compound	symmetry	functional	remark	hole conductivity effective mass (directional harmonic mean) [m_0]
Bi₂In₂Se₃Te₃	R3m	rev-vdW-DF2	doubtful: the gap is so narrow that the bands may be inverted	0.387